First-principles data

Crystal & Symmetry & Functional & Remark & Result \\
\hline
delafossite AgAlO$_2$ & R$\bar{3}$m & DFT (LDA) & - & volume of the unit cell (hexagonal axes) 128.1 Å³; number of atoms in the cell 12 \\
tetragonal Hf$_3$Ge$_2$ & P4/mbm & BEEF-vdW & - & volume of the unit cell (Z = 2) 190.1 Å³; volume per atom 19.01 Å³ \\
CuAuSn & I4/mmm & MACE-MPA-0 (machine-learned potential) & - & volume of the unit cell (12 atoms) 226.5 Å³ \\
tetragonal NiRhAl$_2$ & P4/mmm & MACE-MPA-0 (machine-learned potential) & - & volume of the unit cell (Z = 1) 51.55 Å³ \\
monoclinic CdZnHg$_2$Se$_3$Te & Cm & hybrid DFT (HSE06) & - & volume of the unit cell 465.7 Å³; number of formula units Z 2 \\
rhombohedral HfSnO$_3$ & R3m & r2SCAN+rVV10 & - & volume of the unit cell (hexagonal axes, Z = 3) 213.2 Å³; volume per atom 14.21 Å³ \\
orthorhombic ZrNbBC & Cmcm & DFT-PBE & - & volume of the unit cell (Z = 4) 198.6 Å³ \\
M'-LuTaO$_4$ & P2/c & DFT (r2SCAN) & - & volume of the unit cell (Z = 2) 143.5 Å³ \\
monoclinic Sb$_2$Se$_3$ & P2$_1$/c & r2SCAN+D3(BJ) & - & volume of the unit cell 570.2 Å³; number of formula units Z 4 \\
tetragonal La$_4$Y$_4$Bi$_3$Sb & I4mm & r2SCAN+SOC & - & volume of the unit cell (Z = 2) 776.8 Å³ \\
trigonal In$_3$AlN$_3$Sb & P3m1 & PET-OMat-S (machine-learned potential) & - & volume of the unit cell (8 atoms) 147.2 Å³ \\
SrTb2Mg2 & I4/mmm & DFT-PBE & - & volume of the unit cell (10 atoms) 317.1 Å³ \\
orthorhombic VIrPt$_2$ & Ama2 & DFT (r2SCAN) & - & volume of the unit cell 229.8 Å³; number of atoms in the cell 16; volume per atom 14.36 Å³ \\
monoclinic InGaSe$_3$S$_2$ & Cc & r2SCAN+rVV10 & - & volume of the unit cell 703.4 Å³; number of formula units Z 4 \\
LiMg14Ni4MoO20 & P21/m & r2SCAN+U & - & volume of the unit cell (Z = 2) 747.2 Å³; volume per atom 9.340 Å³ \\
trigonal Sn$_2$SSe$_3$ & P3m1 & PET-MAD-S 1.6+D3(BJ) (machine-learned potential) & - & volume of the unit cell 151.4 Å³; number of formula units Z 1 \\
monoclinic Ca$_7$CuZn$_8$O$_{16}$ & P2$_1$ & r2SCANh & - & volume of the unit cell 743.0 Å³; number of formula units Z 2 \\
Pb2SiGe3 & Imm2 & DFT (r2SCAN) & - & volume of the unit cell 336.6 Å³; number of formula units Z 2; volume per atom 28.05 Å³ \\
monoclinic CaPbHfTiO$_6$ & Pm & LAK & doubtful: the cells may differ in a second way, such as a distortion that only some of them made, so their differences needn't come from the stated change & volume of the unit cell 136.9 Å³; number of atoms in the cell 10; volume per atom 13.69 Å³ \\
CdGaAsS & R3m & DFT (LDA) & - & volume of the unit cell (hexagonal axes) 277.7 Å³; number of atoms in the cell 12 \\
cubic PbVS$_3$ & Pm$\bar{3}$m & DFT (r2SCAN) & - & volume of the unit cell (Z = 1) 100.9 Å³ \\
orthorhombic Zn$_2$GeO$_4$ & Cmc2$_1$ & rigid-ion Morse (force field) & - & volume of the unit cell 264.6 Å³; number of formula units Z 4 \\
trigonal W$_2$ZrS$_5$Te & P3m1 & GFN1-xTB (tight binding) & doubtful: it relaxed to a cell whose proportions differ from the given one's by over 8% & volume of the unit cell (9 atoms) 167.6 Å³; volume per atom 18.63 Å³ \\
monoclinic ZrMo$_2$O$_8$ & C2/m & r2SCAN+rVV10 & - & volume of the unit cell (Z = 2) 313.9 Å³; volume per atom 14.27 Å³ \\